Simulation summary

DFT (r2SCAN) gives Ag3Au12In in P-6m2, No. 187 an In 5p electron count per atom (filled states) of 2.5 and an occupied In 5p band center relative to the Fermi level of -4.38 eV.
DFT (r2SCAN) predicts that KLaCdO3 in P21/m has a Cd 4d electron count per atom (filled states) of 10, an occupied Cd 4d band centre relative to the VBM of -6.49 eV, an O 2p electron count per atom (filled states) of 5.0 and an occupied O 2p band centre relative to the VBM of -1.19 eV.
r2SCAN+rVV10 gives MgCdSe2 in P3m1 a Cd 4d electron count per atom (filled states) of 10, an occupied Cd 4d band centre relative to the VBM of -7.92 eV, a Se 4p electron count per atom (filled states) of 5.3 and an occupied Se 4p band centre relative to the VBM of -1.88 eV.
r2SCAN+rVV10 predicts that BiInS3 in Pnma, No. 62 has a Bi 6s electron count per atom (filled states) of 1.9, an occupied Bi 6s band centre relative to the VBM of -9.82 eV, a Bi 6p electron count per atom (filled states) of 2.2, an In 5s electron count per atom (filled states) of 0.9, an occupied In 5s band centre relative to the VBM of -5.75 eV and an In 5p electron count per atom (filled states) of 1.6.
DFT (r2SCAN) gives SrPdPtGa2 in P4/nmm a Pd 4d electron count per atom (filled states) of 9.3, an occupied Pd 4d band center relative to the Fermi level of -3.46 eV, a Pt 5d electron count per atom (filled states) of 9.1, an occupied Pt 5d band center relative to the Fermi level of -3.50 eV, a Ga 4s electron count per atom (filled states) of 1.3 and an occupied Ga 4s band center relative to the Fermi level of -6.56 eV.
r2SCAN+rVV10 predicts that InRaSb in Pnma, No. 62 has an In 5s electron count per atom (filled states) of 1.3, an occupied In 5s band center relative to the Fermi level of -5.77 eV, an In 5p electron count per atom (filled states) of 2.1, a Sb 5s electron count per atom (filled states) of 1.7, an occupied Sb 5s band center relative to the Fermi level of -8.98 eV and a Sb 5p electron count per atom (filled states) of 4.3.
DFT (r2SCAN) predicts that GaMn2Pt5 in Pbam, No. 55 has a Mn 3d electron count per atom (filled states) of 5.5, an occupied Mn 3d band center relative to the Fermi level of -2.94 eV, a Pt 5d electron count per atom (filled states) of 9.1, an occupied Pt 5d band center relative to the Fermi level of -3.41 eV, a Ga 4s electron count per atom (filled states) of 1.2 and an occupied Ga 4s band center relative to the Fermi level of -7.74 eV.
DFT (r2SCAN) gives AlCo4Ge3 in R3, No. 146 a Co 3d electron count per atom (filled states) of 8.0, an occupied Co 3d band center relative to the Fermi level of -2.35 eV, an Al 3p electron count per atom (filled states) of 2.3, an occupied Al 3p band center relative to the Fermi level of -5.03 eV, a Ge 4s electron count per atom (filled states) of 1.4 and an occupied Ge 4s band center relative to the Fermi level of -9.72 eV.
DFT (r2SCAN) predicts that BiSi2Zr5 in I4/mcm, No. 140 has a Zr 4d electron count per atom (filled states) of 3.2, an occupied Zr 4d band center relative to the Fermi level of -1.58 eV, a Si 3p electron count per atom (filled states) of 2.9, an occupied Si 3p band center relative to the Fermi level of -2.89 eV, a Bi 6s electron count per atom (filled states) of 1.5 and an occupied Bi 6s band center relative to the Fermi level of -11.68 eV.
DFT (r2SCAN) gives F8K3Li2Zn in C2/m, No. 12 a K 3p electron count per atom (filled states) of 6.0, an occupied K 3p band centre relative to the VBM of -10.46 eV, a Zn 3d electron count per atom (filled states) of 10, an occupied Zn 3d band centre relative to the VBM of -2.47 eV, a F 2p electron count per atom (filled states) of 5.7 and an occupied F 2p band centre relative to the VBM of -2.06 eV.
r2SCAN+U gives Ba2LuNpO6 in Fm-3m a Np 6d electron count per atom (filled states) of 1.6, an occupied Np 6d band centre relative to the VBM of -4.21 eV, a Np 5f electron count per atom (filled states) of 3.6, an occupied Np 5f band centre relative to the VBM of -1.90 eV, an O 2p electron count per atom (filled states) of 4.9 and an occupied O 2p band centre relative to the VBM of -3.21 eV.
DFT (r2SCAN) predicts that AuCa2Ga4Ir3 in P-4m2, No. 115 has an Ir 5d electron count per atom (filled states) of 8.3, an occupied Ir 5d band center relative to the Fermi level of -2.58 eV, an Au 5d electron count per atom (filled states) of 9.5, an occupied Au 5d band center relative to the Fermi level of -5.57 eV, a Ga 4s electron count per atom (filled states) of 1.3 and an occupied Ga 4s band center relative to the Fermi level of -7.05 eV.
DFT (r2SCAN) predicts that HfRu3Ta2 in P4/mmm, No. 123 has a Hf 5d electron count per atom (filled states) of 2.9, an occupied Hf 5d band center relative to the Fermi level of -3.52 eV, a Ta 5d electron count per atom (filled states) of 3.7, an occupied Ta 5d band center relative to the Fermi level of -3.73 eV, a Ru 4d electron count per atom (filled states) of 7.3 and an occupied Ru 4d band center relative to the Fermi level of -3.58 eV.
DFT (r2SCAN) predicts that Ca2NiSn3 in Fmmm, No. 69 has a Ni 3d electron count per atom (filled states) of 9.0, an occupied Ni 3d band center relative to the Fermi level of -1.42 eV, a Sn 5s electron count per atom (filled states) of 1.5, an occupied Sn 5s band center relative to the Fermi level of -7.62 eV, a Sn 5p electron count per atom (filled states) of 3.3 and an occupied Sn 5p band center relative to the Fermi level of -2.50 eV.
DFT (r2SCAN) gives GaRu2Sn in Fm-3m, No. 225 a Ru 4d electron count per atom (filled states) of 7.6, an occupied Ru 4d band center relative to the Fermi level of -2.06 eV, a Ga 4s electron count per atom (filled states) of 1.0, an occupied Ga 4s band center relative to the Fermi level of -7.38 eV, a Ga 4p electron count per atom (filled states) of 2.0 and an occupied Ga 4p band center relative to the Fermi level of -4.09 eV.
r2SCAN+rVV10 gives C14H26CuO20S2 in P-1, No. 2 a Cu 3d electron count per atom (filled states) of 9.2, an occupied Cu 3d band centre relative to the VBM of -1.94 eV, a H 1s electron count per atom (filled states) of 0.4, an occupied H 1s band centre relative to the VBM of -7.18 eV, a C 2p electron count per atom (filled states) of 2.7 and an occupied C 2p band centre relative to the VBM of -5.16 eV.
r2SCAN+rVV10 predicts that C26H22N4O10Zn2 in P-1 has a N 2p electron count per atom (filled states) of 3.3, an occupied N 2p band centre relative to the VBM of -5.40 eV, a H 1s electron count per atom (filled states) of 0.7, an occupied H 1s band centre relative to the VBM of -5.99 eV, a Zn 3d electron count per atom (filled states) of 9.9 and an occupied Zn 3d band centre relative to the VBM of -4.97 eV.
DFT (r2SCAN) predicts that Al2NbV2 in C2/m, No. 12 has a Nb 4d electron count per atom (filled states) of 4.5, an occupied Nb 4d band center relative to the Fermi level of -1.98 eV, a V 3d electron count per atom (filled states) of 3.9, an occupied V 3d band center relative to the Fermi level of -1.38 eV, an Al 3p electron count per atom (filled states) of 2.3 and an occupied Al 3p band center relative to the Fermi level of -2.98 eV.
DFT (r2SCAN) predicts that AgIr5La8 in I-4, No. 82 has an Ag 4d electron count per atom (filled states) of 9.7 and an occupied Ag 4d band center relative to the Fermi level of -5.60 eV.
DFT (r2SCAN) predicts that AgF5K4 in I4/m, No. 87 has a K 3p electron count per atom (filled states) of 6.0, an occupied K 3p band centre relative to the VBM of -11.64 eV, an Ag 4d electron count per atom (filled states) of 10, an occupied Ag 4d band centre relative to the VBM of -0.99 eV, a F 2p electron count per atom (filled states) of 5.8 and an occupied F 2p band centre relative to the VBM of -2.60 eV.
DFT (r2SCAN) predicts that Hf3O12Sc4 in P1, No. 1 has a Sc 3d electron count per atom (filled states) of 1.2, an occupied Sc 3d band centre relative to the VBM of -2.48 eV, a Hf 5d electron count per atom (filled states) of 1.7, an occupied Hf 5d band centre relative to the VBM of -3.14 eV, an O 2p electron count per atom (filled states) of 5.0 and an occupied O 2p band centre relative to the VBM of -2.04 eV.
DFT (r2SCAN) gives GaPd3Sr2 in P63/mmc, No. 194 a Pd 4d electron count per atom (filled states) of 9.5, an occupied Pd 4d band center relative to the Fermi level of -3.03 eV, a Ga 4s electron count per atom (filled states) of 1.5, an occupied Ga 4s band center relative to the Fermi level of -6.36 eV, a Ga 4p electron count per atom (filled states) of 2.4 and an occupied Ga 4p band center relative to the Fermi level of -2.75 eV.
DFT (r2SCAN) predicts that GaInS2Se2Zn in C2, No. 5 has a Zn 3d electron count per atom (filled states) of 10, an occupied Zn 3d band centre relative to the VBM of -6.16 eV, an In 5s electron count per atom (filled states) of 1.0, an occupied In 5s band centre relative to the VBM of -5.92 eV, an In 5p electron count per atom (filled states) of 1.5 and a Ga 4s electron count per atom (filled states) of 1.0.
DFT (r2SCAN) predicts that GaO3Rh in R-3, No. 148 has an O 2p electron count per atom (filled states) of 4.9 and an occupied O 2p band centre relative to the VBM of -4.43 eV.